{"formula": "NaCuO", "sg": "No. 139", "case": "temperature: 300, carriers: holes, doping: 19", "xc": "r²SCAN", "longitudinal modulus, as AMSET was given it [GPa]": 85}
{"formula": "zirconium disilicide", "sg": "No. 181", "xc": "r²SCAN", "bulk modulus [GPa]": 136}
{"formula": "RuGa2", "sg": "No. 70", "case": "temp. 600 K", "xc": "r²SCAN", "lattice thermal conductivity [W/(m K)]": 3.7, "isotopically pure lattice thermal conductivity [W/(m K)]": 3.8, "lattice thermal conductivity in 100 nm grains [W/(m K)]": 3.0, "lattice thermal diffusivity [mm²/s]": 1.3, "isochoric heat capacity [MJ/(m³ K)]": 2.91, "heat capacity weighted anharmonic linewidth percent of frequency": 2.5}
{"formula": "Ru(0001) on W-ended WC(0001) (tungsten carbide structure)", "xc": "r²SCAN+rVV10", "work of separation [J/m²]": 5.85, "work of adhesion (at most twice the metal's surface energy) [J/m²]": 5.85, "contact angle [degrees]": 36, "spacing [Å]": 2.26}
{"formula": "Ga2SbSe", "sg": "No. 123", "xc": "HSE06", "bulk modulus [GPa]": 66}
{"formula": "Ba2CuScO4", "sg": "No. 123", "case": "temp. 300 K", "xc": "r²SCAN", "lattice thermal conductivity [W/(m K)]": 4.1, "isotopically pure lattice thermal conductivity [W/(m K)]": 4.1, "lattice thermal conductivity in 100 nm grains [W/(m K)]": 3.1, "lattice thermal diffusivity [mm²/s]": 2.0, "isochoric heat capacity [MJ/(m³ K)]": 2.07, "heat capacity weighted anharmonic linewidth percent of frequency": 3.8}
{"formula": "AgPd2S3", "sg": "P-3m1", "case": "at 600 K", "xc": "r²SCAN", "median speed (heat carriers along the worst direction) [km/s]": 1.0, "median lifetime (heat carriers along the worst direction) [ps]": 3.5}
{"formula": "Ru3Al2Si3", "sg": "No. 2", "xc": "r²SCAN", "electron density of states mass [m_e]": 1.1, "effective density of conduction states at 300 K [per cm³]": 2.9e+19, "distance to the next conduction band [eV]": 0.44, "hole mass [m_e]": 0.20, "hole density of states mass [m_e]": 0.24, "effective density of valence states at 300 K [per cm³]": 2.9e+18}
{"formula": "ZnAlCrS4", "sg": "No. 74", "case": "temp. 600 K", "xc": "r²SCAN", "median free path (heat carriers) [nm]": 74, "median speed (heat carriers) [km/s]": 3.6, "median lifetime (heat carriers) [ps]": 19}
{"formula": "Sr2CrHfO6", "sg": "No. 87", "xc": "r²SCAN+U", "electron effective mass [m_e]": 0.76}
{"formula": "HgCd4Se5", "sg": "R3m", "case": "holes", "xc": "r²SCAN with spin–orbit coupling", "remark": "The undoped crystal's own electrons and holes change the coefficient by 10 μV/K or more up to 10¹⁸ per cm³ at 600 K and up to 10¹⁹ at 900 K, and the second set's often at heavier doping and lower temperature too. Those values, of which some even have their sign reversed, hang on the gap, and on giving electrons and holes the same relaxation time. r2SCAN usually makes a gap too narrow. HSE06 gives these bands a gap of 0.86 eV", "highest power factor over relaxation time (with a coefficient of at least 100 microvolt per K, 300 K) [×10¹⁰ W/(m K² s)]": 2.8, "highest power factor over relaxation time (with a coefficient of at least 100 microvolt per K, 600 K) [×10¹⁰ W/(m K² s)]": 10}
{"formula": "Mg2CdN2", "sg": "I4/mmm", "case": "on the lattice of Mg2ZnN2", "xc": "HSE06", "remark": "doubtful", "computed band gap [eV]": 0.44}
{"formula": "Ca3Fe2O5Cl2", "sg": "No. 139", "xc": "r²SCAN+U+rVV10 shifted to the HSE06 gap", "refractive index at 589 nm (across c)": 2.09, "refractive index at 589 nm (along c)": 2.03}
{"formula": "Ca3SiBr2", "sg": "Immm", "xc": "r²SCAN", "formation energy [eV/atom]": -1.41}
{"formula": "ZrRhIrAl", "sg": "No. 216", "xc": "r²SCAN", "states at Fermi level with spin-orbit coupling [per eV per atom]": 0.66, "cohesive energy with spin-orbit coupling [eV/atom]": 6.20}
{"formula": "LiCuNi2V2O8", "sg": "No. 12", "xc": "r²SCAN+rVV10", "formation energy [eV/atom]": -1.99}
{"formula": "Co2Mn3Sn(PO4)6", "sg": "P1", "xc": "r²SCAN+U", "hole mass (at 17° from [011]) [m_e]": 2.7, "hole mass (at 15° from [11−1]) [m_e]": 3.3, "hole mass (at 24° from [101]) [m_e]": 4.9}
{"formula": "bismuth zinc titanate", "sg": "No. 8", "case": "mobile electrons", "xc": "r²SCAN with spin–orbit coupling", "Seebeck coefficient at 300 K (doping 1e+18 per cm³) [μV/K]": -413, "Seebeck coefficient at 300 K (doping 1e+19 per cm³) [μV/K]": -220, "Seebeck coefficient at 300 K (doping 1e+20 per cm³) [μV/K]": -67, "Seebeck coefficient at 300 K (doping 1e+21 per cm³) [μV/K]": -49}
{"formula": "dehydroxylated pyrophyllite (Al2Si4O11)", "sg": "P-1", "case": "N on O's site, site 2i at 0.4 0.18 0.63", "xc": "HSE06", "transition level above valence band (0/-1) [eV]": 2.21, "transition level below conduction band (0/-1) [eV]": 3.91}
{"formula": "Y2ScN3", "sg": "No. 164", "xc": "r²SCAN with spin–orbit coupling", "remark": "The undoped crystal's own electrons and holes change the coefficient by 10 μV/K or more up to 10¹⁹ per cm³ at 600 K and up to 10¹⁹ at 900 K, and the second set's often at heavier doping and lower temperature too. Those values, of which some even have their sign reversed, hang on the gap, and on giving electrons and holes the same relaxation time. r2SCAN usually makes a gap too narrow. HSE06 gives these bands a gap of 0.98 eV", "undoped Seebeck coefficient (300 K) [μV/K]": -367, "undoped Seebeck coefficient (600 K) [μV/K]": -198, "undoped Seebeck coefficient (900 K) [μV/K]": -138}
{"formula": "SrNi4O8", "sg": "No. 166", "xc": "a test of r²SCAN+U's magnetic order (no splitting calculated)", "remark": "not an altermagnet", "mean altermagnetic splitting in HSE06 [eV]": 0.000}
{"formula": "β-gallium sesquioxide", "case": "S_O–Fe_Ga complex", "xc": "HSE06", "remark": "Fe_Ga–S_O(+5) may not be converged; Fe_Ga–S_O(+4) may not be converged; the host may rearrange around Fe_Ga–S_O(+5)", "transition level above valence band (+5/+4) [eV]": 0.83, "transition level below conduction band (+5/+4) [eV]": 3.35}
{"formula": "TiHfSn2S8", "sg": "P2/m", "xc": "rev-vdW-DF2", "density of states within about 0.4 eV of the Fermi level [states/eV per atom]": 0.208}
{"formula": "barium gadolinium niobate", "sg": "No. 87", "xc": "r²SCANh", "spin moment of Gd [μB]": 6.86}
{"formula": "MnNiRuSn", "sg": "No. 216", "xc": "r²SCAN", "reflectance (450 nm) [%]": 45, "reflectance (550 nm) [%]": 48, "reflectance (633 nm) [%]": 51, "reflectance (650 nm) [%]": 51}
{"formula": "CaGe2O5", "sg": "P-1", "case": "neutral Ca vacancy, Ca-rich", "xc": "r²SCAN", "unrelaxed formation energy [eV]": 11.60, "change of net moment [μB]": 2}
{"formula": "Be2TaN3", "sg": "No. 36", "xc": "DD-RSH-CAM with spin-orbit coupling", "computed band gap [eV]": 3.62}
{"formula": "WCoP", "sg": "No. 11", "xc": "r²SCAN", "reflectance (450 nm) [%]": 51, "reflectance (550 nm) [%]": 52, "reflectance (633 nm) [%]": 53, "reflectance (650 nm) [%]": 52}
{"formula": "Mo3RuN4", "sg": "No. 187", "case": "Nb_Mo (site 1 of 4), x_Nb = 16.7%", "xc": "v2-sregTM", "remark": "doubtful: a reported test of magnetic order or of stability may not show what is said of it", "density of states within about 0.4 eV of the Fermi level [states/eV per atom]": 0.513}
{"formula": "Mn2Pd8Te", "sg": "No. 12", "xc": "r²SCAN", "volume [Å³/atom]": 15.6}
{"formula": "SrCa2Ag", "sg": "No. 99", "xc": "r²SCAN", "field gradient Vzz (Sr) [×10²¹ V/m²]": -1.51, "field gradient's asymmetry (Sr)": 0.00, "quadrupole coupling size (Sr) [MHz]": 11.1, "highest NQR line (Sr) [MHz]": 1.85, "field gradient Vzz (Ag) [×10²¹ V/m²]": -0.39, "field gradient's asymmetry (Ag)": 0.00}
{"formula": "Rb2PuTe3", "sg": "No. 12", "xc": "r²SCAN+rVV10", "volume [Å³/atom]": 40.3}